Calculated properties

r2SCAN predicts that Si, doped with 10^19 cm⁻³ Al, grown at 1000 °C (remark: in holes, at the solubility limit) has a log₁₀(doping limit/cm⁻³) of 19.55.